DFT results

tetragonal AuCu₃Hf₂ in P4mm, no. 99 by r²SCAN => real part of the dielectric constant at a wavelength of 633 nm 8.4, imaginary permittivity ε″ at 633 nm 22
orthorhombic Al₃Cu₂Hf₂NiTi in Amm2, no. 38 by r²SCAN => real part of the dielectric constant at a wavelength of 633 nm 0.59, imaginary permittivity ε″ at 633 nm 23
Ca5Pd6Ag in Immm by r²SCAN => real part of the dielectric constant at a wavelength of 633 nm -7.3, imaginary permittivity ε″ at 633 nm 9.0
orthorhombic Cu₅Pd₅Sr₂ in Pmmm, no. 47 by r²SCAN => real part of the dielectric constant at a wavelength of 633 nm -2.9, imaginary permittivity ε″ at 633 nm 24
La3Zn2Al3 in Cmcm by r²SCAN => real part of the dielectric constant at a wavelength of 633 nm -1.6, imaginary permittivity ε″ at 633 nm 25
hexagonal Pd₃Sc₂Si in P6₃/mmc, no. 194 by r²SCAN => real part of the dielectric constant at a wavelength of 633 nm -2.0, imaginary permittivity ε″ at 633 nm 22
SrPdZn2 in R-3m by r²SCAN => real part of the dielectric constant at a wavelength of 633 nm -9.6, imaginary permittivity ε″ at 633 nm 7.0
TiTa2Rh5 in Pbam by r²SCAN => real part of the dielectric constant at a wavelength of 633 nm 13, imaginary permittivity ε″ at 633 nm 27
tetragonal Hf₈Pd₃Zn in P4/mmm, no. 123 by r²SCAN => real part of the dielectric constant at a wavelength of 633 nm -0.90, imaginary permittivity ε″ at 633 nm 26
rhombohedral SbSn₂Te in R3̄m, no. 166 by r2SCAN+rVV10 => real part of the dielectric constant at a wavelength of 633 nm -17, imaginary permittivity ε″ at 633 nm 30
delta′-Al₃Li in Pm3̄m, no. 221 by r²SCAN => real part of the dielectric constant at a wavelength of 633 nm -22, imaginary permittivity ε″ at 633 nm 36
ScCu4Zn2 in I4/mmm by r²SCAN => real part of the dielectric constant at a wavelength of 633 nm -12, imaginary permittivity ε″ at 633 nm 14
tetragonal Hf₄MnZn₃ in P4/mmm, no. 123 by r²SCAN => real part of the dielectric constant at a wavelength of 633 nm 8.6, imaginary permittivity ε″ at 633 nm 27
ScNb2Ge2 in P4/mbm by r²SCAN => real part of the dielectric constant at a wavelength of 633 nm 6.5, imaginary permittivity ε″ at 633 nm 23
hexagonal LaSi₃Ta in P6₃/mmc, no. 194 by r²SCAN => real part of the dielectric constant at a wavelength of 633 nm 11, imaginary permittivity ε″ at 633 nm 21
Y2VRu5Si2 in P4/mbm by r²SCAN => real part of the dielectric constant at a wavelength of 633 nm 11, imaginary permittivity ε″ at 633 nm 27